Simulation summary

* Zr5Ge3 (P63/mcm): DFT-r2SCAN average linear thermal expansion coefficient at 1000 K 8.4 10⁻⁶/K, average linear thermal expansion coefficient at 1300 K 8.5 10⁻⁶/K
* ZrIn3 (I4/mmm, tetragonal): DFT-r2SCAN ρ_calc 8.08 g/cc, decomposition energy ΔE_d (compound minus competing phases) -8 meV per atom, cohesive energy 3.55 eV atom⁻¹, DOS at E_F 0.32 per eV per atom
* zinc-blende InP (F-43m), O on P's site: DFT-HSE06 net spin moment at charge +1 0 μ_B, net spin moment at charge 0 1 μ_B
* MgPd3 (Pmmn): DFT-r2SCAN average Bader volume per Mg atom 5.4 Å³, average Bader volume per Pd atom 18.6 Å³
* α-Al2O3, F–La complex (FO–LaAl): DFT-HSE06 association energy (energy cost of separating the pair) for Fermi level in the middle of the gap 0.43 eV, association energy (energy cost of separating the pair) for neutral pair from neutral constituents 1.16 eV
* K2Be2PAs (P-6m2, hexagonal): DFT-PBEsol lowest zone-center optical phonon frequency (negative if imaginary) 73.91 1/cm
* Au8Ga3 (Cmmm): DFT-r2SCAN interband contribution to ε_2 at 3 eV 5.8, interband contribution to ε_2 at 5 eV 4.4
* Ba3CoRu2O9 (Cmcm): r²SCAN+U highest spin moment in any atom-centred sphere 2.62 μ_B